Formula	Space group	Functional	Magnetic moment per atom [μ_B/atom]
MgPb2TeO6	#148	GGA-PBE	0.0
Na2MnTe2	P3m1	r2SCAN meta-GGA	0.0
Pt2Te3	R-3m	GGA-PBE	0.0
SrLuTcH6	F-43m	r2SCAN meta-GGA	0.0